First-principles data

## orthorhombic Ga3Ir2La [Cmcm, #63]
DFT (r2SCAN) results
density: 11.09 g/cm³
energy above competing phases: 30 meV/atom
cohesive energy: 5.20 eV/atom
states at Fermi level: 0.43 per eV per atom

## Si0.62Al0.38OxNy glass (N/(N+O) = 0.06)
r2SCAN+rVV10 results
remark: a learned potential made the glass
density: 2.469 g/cm³
Young's modulus: 85.484 GPa
mean coordination of the cations: 4.036
mean bond length: 1.688 Å
formation energy: -2.869 eV/atom

## amorphous Al42Ba35Si23 oxide
r2SCAN+rVV10 results
remark: a learned potential made the glass
density: 3.922 g/cm³
Young's modulus: 64.032 GPa
mean coordination of the cations: 5.190
mean bond length: 2.250 Å
formation energy: -3.230 eV/atom

## Si0.89Mg0.11O1.89 glass
a learned potential results
density: 2.237 g/cm³
number density: 67.226 atoms/nm³
mean coordination of the cations: 4.044

## orthorhombic Al4Ni3NaO12 [Amm2, #38]
DFT (r2SCAN) results
density: 3.92 g/cm³
cohesive energy: 5.28 eV/atom

## CaSe [P63/mmc]
DFT (PBEsol) results
density: 3.844 g/cm³
mean distance to the nearest neighbour: 2.958 Å
lattice constant a: 4.045 Å
lattice constant c: 7.260 Å
mean distance from the Ca site to its 6 nearest neighbours: 2.958 Å
observed: CaSe (Fm-3m): density 3.82 g/cm³

## monoclinic BiScNa2S4 [P2/m, #10]
DFT (r2SCAN) results
density: 4.027 g/cm³
mean distance to the nearest neighbour: 2.721 Å
lattice constant a: 6.834 Å
lattice constant b: 3.898 Å
lattice constant c: 6.996 Å
β of the conventional cell: 108.7 °

## Ge6S16Sb50Te28 glass
r2SCAN+rVV10 results
remark: a learned potential made the glass
density: 5.495 g/cm³
Young's modulus: 23.862 GPa
mean coordination: 2.770
mean bond length: 2.770 Å
formation energy: -0.009 eV/atom